Simulation summary

formula	space group	system	theory	remark	ΔHf (EF = E_VBM + Eg/2) [eV]
La3AgSiSe7	P63	Sr substituting for Ag, at the chemical potential limit most favorable to the defect	r²SCAN with HSE06 band edges	-	1.67
hexagonal germanium dioxide	-	interstitial H, at the chemical potential limit most favorable to the defect	r²SCAN with HSE06 band edges	-	0.16
10H-ZnS	P63mc	F on S's site, site 2b at 1/3 2/3 0.18, in the growth that favours it most	r²SCAN with HSE06 band edges	further charges may be stable	0.97
Ag2AlBSe4	I-4	Si substituting for Al, at the chemical potential limit most favorable to the defect	r²SCAN with HSE06 band edges	-	1.34
magnesium cyanamide	R-3m	interstitial Mg, at the chemical potential limit most favorable to the defect	r²SCAN with HSE06 band edges	-	4.07
tetragonal erbium pyrogermanate	-	interstitial O, at the chemical potential limit most favorable to the defect	r²SCAN with HSE06 band edges	further charges may be stable	2.22
GeAs2-type silicon diphosphide	-	S substituting for P, Wyckoff site 4h, x = 0.04, y = 0.88, z = 0.5, growth conditions giving the lowest defect formation energy	r²SCAN+rVV10 with HSE06 band edges	-	0.90
Li8N2Se	I41md	Ce substituting for Li, lattice site 4a (0 0 0.42), growth environment most favourable for its incorporation	r²SCAN with HSE06 band edges	-	2.54
yttrium fluoride	P-3c1	Ca substituting for Y, at the chemical potential limit most favorable to the defect	r²SCAN with HSE06 band edges	further charges may be stable	-1.94
BaP8	P-1	N substituting for P, Wyckoff 2i, x = 0.1, y = 0.38, z = 0.67, growth conditions giving the defect its lowest formation energy	r²SCAN with HSE06 band edges	-	1.17
ordered CdTe0.25Se0.75	P-43m	Se-on-Te antisite, at the chemical potential limit most favorable to the defect	r²SCAN+rVV10 with HSE06 band edges	-	-0.07
rutile tin dioxide	-	Ce substituting for Sn, at the chemical potential limit most favorable to the defect	r²SCAN with HSE06 band edges	-	1.42
CuNbS3	Pnma	interstitial H, at the chemical potential limit most favorable to the defect	r²SCAN with HSE06 band edges	-	0.92
SrSi7N10	Pc	Al substituting for Si, lattice site 2a (0.1 0.38 0.36), growth environment most favourable for its incorporation	r²SCAN with HSE06 band edges	further charges may be stable	0.40
AgSnO(PO4)	C2/c	interstitial Sn, atomic chemical potentials pinned by the products of host decomposition	r²SCAN with HSE06 band edges	further charges may be stable	5.33
RhGeTe3	R-3	Se on Te's site, in the growth that favours it most	r²SCAN+rVV10 with HSE06 band edges	-	0.27
tristrontium tungstate	P21/c	F substituting for O, Wyck. 4e, frac. coords 0.27 0.74 0.44, defect's lowest-energy growth limit	r²SCAN with HSE06 band edges	further charges may be stable	-0.61
K3AlP2	P-1	S substituting for P, Wyckoff 2i, x = 0.41, y = 0.41, z = 0.96, growth conditions giving the defect its lowest formation energy	r²SCAN+rVV10 with HSE06 band edges	further charges may be stable	0.30
C2H10N2O6P2Zn2	P21/c	P vacancy, in equilibrium with the phases into which the crystal would decompose	r²SCAN+rVV10 with HSE06 band edges	-	7.28
Ba2TiSnO6	Fm-3m	Sn monovacancy, at the chemical potential limit most favorable to the defect	r²SCAN with HSE06 band edges	-	0.92
laurionite-type lead hydroxyiodide	-	Pb monovacancy, atomic chemical potentials pinned by the products of host decomposition	r²SCAN with HSE06 band edges	-	1.00
Na3SbO3	I-43m	interstitial Sb, in the growth that favours it most	r²SCAN with HSE06 band edges	further charges may be stable	3.96
Sc4C3	I-43d	Si substituting for C, at the chemical potential limit most favorable to the defect	r²SCAN with HSE06 band edges	-	2.07
magnesium metasilicate ilmenite	-	F substituting for O, at the chemical potential limit most favorable to the defect	r²SCAN with HSE06 band edges	-	0.90